DFT-PBEsol predicts that Ta4AsP3 in Cm has an ω_max(Γ) of the simulation cell of 411.8 cm^-1. DFT-PBEsol predicts that SbAsN2O2 in P1 has an ω_max(Γ) of the simulation cell of 913.0 cm^-1 and an energy relative to the composition-weighted average of SbNO and AsNO in their Cc forms of -9.393 meV/atom. DFT-PBEsol predicts that Pb2Ag2BrCl5 in Cm has an ω_max(Γ) of the simulation cell of 225.5 cm^-1 and an energy relative to the composition-weighted average of AgPbBr3 and AgPbCl3 in their Pm forms of -1.047 meV/atom. SevenNet-0 (machine-learned potential) gives divanadium pentoxide in P-1 (pressurized to 3 GPa) an ω_max(Γ) of the simulation cell of 990.1 cm^-1. DFT (LDA) gives Au2Ca3SrSb2 in P-4m2 an ω_max(Γ) of the simulation cell of 222.5 cm^-1 and an energy relative to the composition-weighted average of Sr2AuSb and Ca2AuSb in their Fm-3m forms of 9.575 meV/atom. PET-MAD-S 1.6+D3(BJ) (machine-learned potential) gives WSSe in Cm an ω_max(Γ) of the simulation cell of 401.8 cm^-1. hybrid DFT (HSE06) predicts that anatase-type tin(IV) oxide has an ω_max(Γ) of the simulation cell of 768.5 cm^-1. PET-OMAD-S (machine-learned potential) gives Ba2Pd2Ag in C2/m an ω_max(Γ) of the simulation cell of 150.5 cm^-1. r2SCAN+D3(BJ) predicts that ZrLi2GeN2O2 in Pmm2 has an ω_max(Γ) of the simulation cell of 712.4 cm^-1. hybrid DFT (HSE06) predicts that CaAu2In in I4/mmm (remark: doubtful: the cells may differ in a second way, such as a distortion that only some of them made, so their differences needn't come from the stated change) has an ω_max(Γ) of the simulation cell of 205.4 cm^-1. PET-MAD-S 1.6 (machine-learned potential) gives AuAg3Ca2Ge2S4Se4 in P2 (remark: doubtful: it relaxed to a cell whose proportions differ from the given one's by over 8%) an ω_max(Γ) of the simulation cell of 358.7 cm^-1 and an energy relative to the composition-weighted average of CaAu2GeS2Se2 and CaAg2GeS2Se2 in their C2 forms of 5.026 meV/atom. DFT-PBEsol predicts that HgMgSe2 in P-4m2 has an ω_max(Γ) of the simulation cell of 278.0 cm^-1. SevenNet-0 (machine-learned potential) predicts that ScInAl2Sb4 in P3m1 (1 + 1 superlattice) has an ω_max(Γ) of the simulation cell of 270.2 cm^-1. DFT-PBEsol predicts that Zn3STe2 in Cc has an ω_max(Γ) of the simulation cell of 295.7 cm^-1 and a harmonic average of the effective mass of holes over crystal directions of 0.253 m_0.